First-principles data

compound, symmetry, functional, remark, result
AgAuO₂, P2₁/c, HSE06 + SOC, -, "σ/τ (undoped, best-conducting axis, 900 K) 0.00016 ×10¹⁸ per Ω m s; relaxation-time-normalized conductivity at 900 K (undoped, second-highest principal value) 0.00011 ×10¹⁸ per Ω m s; undoped electrical conductivity over relaxation time along the third principal axis at 900 K 6.6e-05 ×10¹⁸ per Ω m s"
Be₂SnSiP₄, I-4, r2SCAN + SOC, -, relaxation-time-normalized electrical conductivity of the undoped crystal at 600 K 5.5e-05 ×10¹⁸ per Ω m s; relaxation-time-normalized electrical conductivity of the undoped crystal at 900 K 0.0048 ×10¹⁸ per Ω m s
skutterudite rhodium triphosphide, -, r2SCAN + SOC, "The undoped crystal's own electrons and holes change the coefficient by 10 μV/K or more up to 10²⁰ per cm³ at 300 K, up to 10²⁰ at 600 K and up to 10²⁰ at 900 K, and the second set's often at heavier doping and lower temperature too. Those values, of which some even have their sign reversed, hang on the overlap, and on giving electrons and holes the same relaxation time. r2SCAN can close a real gap. HSE06 gives these bands no gap", relaxation-time-normalized electrical conductivity of the undoped crystal at room temperature 15 ×10¹⁸ per Ω m s; relaxation-time-normalized electrical conductivity of the undoped crystal at 600 K 17 ×10¹⁸ per Ω m s; relaxation-time-normalized electrical conductivity of the undoped crystal at 900 K 20 ×10¹⁸ per Ω m s
Ba₂CaPd₃O₆, Fmmm, r2SCAN + SOC, -, relaxation-time-normalized electrical conductivity of the undoped crystal at 900 K 0.00030 ×10¹⁸ per Ω m s